Simulation summary

compound; symmetry; functional; average linear CTE at 300 K [×10⁻⁶ K⁻¹]; Grüneisen γ(300 K); CP(T = 300 K) [J/(mol K)]; entropy at 298.15 K [J/(mol K)]
KTlBr₂; P4/mmm, #123; DFT-PBEsol; 37.47; 1.745; 104.44; 218.40